DFT results

According to DFT-PBEsol, trigonal GeSn2SSe2 (P3m1, no. 156) has a cell volume of 143.6 Å³ and a number of formula units Z of 1.
At the revTPSS level, cubic NiAu7 (Fm-3m, no. 225) shows a unit-cell volume (Z = 4) of 519.0 Å³.
At the r2SCAN+SOC level, hexagonal BaRh3Sn2 (P6/mmm, no. 191) shows a volume of the unit cell (6 atoms) of 126.7 Å³.
According to DFT (LDA), rhombohedral Zn2SSe (R3m, no. 160) has a cell volume (hexagonal axes, 12 atoms) of 242.7 Å³.
At the Stillinger-Weber (force field) level, Hg4SSeTe2 (I-42m) shows a volume of the conventional unit cell of 479.4 Å³ and a number of formula units Z of 2.
According to r2SCAN+rVV10, orthorhombic FrSrAt3 (Cmcm, no. 63) has a cell volume of 1014 Å³ and a number of atoms in the cell of 20.
According to DFT (LDA), Cu3Au-type MnNi3 has a unit cell volume of 41.28 Å³ and a number of atoms in the cell of 4.
At the MACE-MPA-0 (machine-learned potential) level, orthorhombic Ag2SbGaSe4 (Ama2, no. 40) shows a volume of the conventional unit cell of 921.2 Å³, a number of atoms in the cell of 32 and a volume per atom of 28.79 Å³.
At the PET-OMAD-S (machine-learned potential) level, HfV3Si8 (Amm2) shows a unit cell volume (Z = 2) of 324.5 Å³.
According to DFT-PBEsol, cubic LiMgIrGe (F-43m, no. 216) has a unit cell volume of 227.7 Å³ and a number of formula units Z of 4.
According to HSE06+D3(BJ), monoclinic UAs2O6 (C2/m, no. 12) has a volume of the unit cell of 244.4 Å³, a number of atoms in the cell of 18 and a volume per atom of 13.58 Å³.
According to CHGNet 0.3.0 (machine-learned potential), rhombohedral CoCuO3 (R-3, no. 148) has a unit cell volume (hexagonal axes) of 282.8 Å³, a number of atoms in the cell of 30 and a volume per atom of 9.425 Å³.
At the r2SCAN+D3(BJ) level, trigonal In4Ga4SSe7 (P3m1, no. 156) shows a unit-cell volume of 425.2 Å³ and a number of atoms in the cell of 16.
At the DFT-r2SCAN level, cubic NaPbTiBiO6 (F-43m, no. 216) shows a volume of the unit cell of 520.3 Å³ and a number of atoms in the cell of 40.
At the DFT-HSE06 level, rhombohedral Ba3SrY2Sb2O12 (R3, no. 146) shows a unit cell volume (hexagonal axes) of 880.8 Å³ and a number of atoms in the cell of 60.
According to SevenNet-0 (machine-learned potential), tetragonal LiAgF2 (P4/mmm, no. 123) has a unit-cell volume of 54.95 Å³ and a number of formula units Z of 1.
At the DFT-PBEsol level, orthorhombic Ga4NPAs2 (Ama2, no. 40) shows a conventional cell volume (Z = 4) of 595.0 Å³ and a volume per atom of 18.59 Å³.
According to r2SCAN+D4, monoclinic hexafluoroethane (C2/m, no. 12) has a unit cell volume (16 atoms) of 192.8 Å³.
At the vdW-DF-C09 level, LaAuSn (P63mc) shows a conventional cell volume (6 atoms) of 152.6 Å³.
At the DFT-PBEsol level, trigonal SrAl2Si2 (P-3m1, no. 164) shows a volume of the unit cell (Z = 1) of 111.0 Å³.
According to r2SCAN+U, monoclinic Cs2CoO3 (P21/m, no. 11) has a unit cell volume (Z = 2) of 287.5 Å³ and a volume per atom of 23.96 Å³.
According to DFT-HSE06, beta-MoSi2 (P6222) has a volume of the unit cell of 118.5 Å³, a number of atoms in the cell of 9 and a volume per atom of 13.17 Å³.
At the DFT-r2SCAN level, trigonal CsGeO6I (P312, no. 149) shows a unit cell volume of 151.5 Å³ and a number of atoms in the cell of 9.
At the optB88-vdW level, LaYO3 (C2/m) shows a volume of the conventional unit cell (20 atoms) of 305.0 Å³.